orthorhombic distrontium silicide (#62) / r2SCAN / isochoric specific heat at 298 K: 0.354 J/(g K)
tetragonal La3 Rh1 Te2 (#139) / r2SCAN+rVV10 / shear modulus: 27.2 GPa / Young's modulus: 70.1 GPa / Poisson ratio: 0.29 / density: 6.73 g/cm³ / hydrostatic bulk modulus: 55.3 GPa / universal anisotropy index: 1.5
K2HfH6 (P-62m) / SevenNet-l3i5 (machine-learned potential) / elastic constant C44: 14.56 GPa / Poisson's ratio (Hill average): 0.228 / longitudinal speed of sound in a polycrystal: 3.735 km/s / transverse speed of sound in a polycrystal: 2.217 km/s / elastic Debye temperature: 315.8 K
P63/mmc WS2(0001) on Fm-3m GeTe(111) / r2SCAN+rVV10 / work of separation: 0.305 J/m² / shortest distance across: 3.06 Å / interface dipole: -0.000931 eV
rhombohedral Ag2 Br6 Na1 Pu1 (#148) / r2SCAN+rVV10 / energy above hull: 28 meV/atom / cohesive energy: 3.29 eV/atom / density: 5.48 g/cm³ / formation energy with spin-orbit coupling: -1.265 eV/atom
monoclinic Ge4 Ni1 Pt3 (#6) / r2SCAN / states at the Fermi level per eV per atom of its element (Ni 3d): 0.50 / states at the Fermi level per eV per atom of its element (Pt 5d): 0.20 / states at the Fermi level per eV per atom of its element (Ge 4s): 0.079 / states at the Fermi level per eV per atom of its element (Ge 4p): 0.19
half-Heusler HfIrSb (F-43m), electrons / r2SCAN with spin–orbit coupling / Seebeck coefficient at 300 K (doping 1e+18 per cm³): -307 μV/K / Seebeck coefficient at 300 K (doping 1e+19 per cm³): -135 μV/K / Seebeck coefficient at 300 K (doping 1e+20 per cm³): -45 μV/K
monoclinic Co5 Rh1 Te12 (#12) / r2SCAN+rVV10 / plasma frequency: 3.53 eV / rms Fermi velocity: 5.02 ×10⁵ m/s / resistivity times mean free path: 20.9 ×10⁻¹⁶ Ω m² / lowest plasma frequency: 1.73 eV / highest plasma frequency: 4.15 eV / resistivity times mean free path along best axis: 15.0 ×10⁻¹⁶ Ω m²
AgGaGeS4 (P1) / r2SCAN / electron density of states mass: 0.44 m_e / effective density of conduction states at 300 K: 7.4e+18 per cm³ / distance to the next conduction band: 0.07 eV / hole mass: 4.2 m_e / hole density of states mass: 7.2 m_e / effective density of valence states at 300 K: 4.9e+20 per cm³
rhombohedral C1 In1 Ta2 (#166) / r2SCAN / density: 12.68 g/cm³ / cohesive energy: 6.97 eV/atom / states at Fermi level: 0.35 per eV per atom
amorphous Co58Nb18Si17Al7 / r2SCAN (remark: a learned potential made the glass; some cells are partly ordered; this method failed its lab check) / vibrational thermal conductivity at 300 K: 0.79 W/(m K)
Rh4SbAs3 (Pm) / r2SCAN / states at Fermi level with spin-orbit coupling: 0.44 per eV per atom